| Formula | Space group | System | Theory | Result |
|---|---|---|---|---|
| Ca2Hf7O16 | #148 | Al_{Hf} center, site 18f at 0.0 0.37 0.89 | r2SCAN with HSE06 band edges | E_ZPL (electron capture, initial charge 0) 4.76 eV; d_FC (electron capture, initial charge state 0) 1.33 eV; mean phonon energy of the q → q − 1 electron-capture transition with q = 0 55 meV; lower bound on the Huang–Rhys factor S for electron capture in charge state 0 24.2; classical activation energy for non-radiative electron capture by a centre of charge 0 2.22 eV; luminescence peak if a centre of charge 0 captures an electron radiatively 3.43 eV |
| K2BiNpO6 | #225 | - | r2SCAN shifted to the HSE06 gap | refractive index in the long-wavelength limit 2.31; high-frequency dielectric constant ε_∞ 5.33; index of refraction at 589 nm 2.47; optical absorption edge at 1 μm⁻¹ (direct transitions only) 3.07 eV; theoretical absorption threshold measured from the band-gap energy 1.01 eV; optical absorption edge at 10 μm⁻¹ (direct transitions only) 3.85 eV |
| BaSr2Cu | Cmcm | - | r2SCAN+rVV10 | average volume of barium atoms by Bader partitioning 43.4 Å^3; average volume of strontium atoms by Bader partitioning 38.9 Å^3; average volume of copper atoms by Bader partitioning 49.8 Å^3 |
| Mn3Fe3Ga2 | #47 | - | r2SCAN meta-GGA | magnetization M 0.00 μB/atom |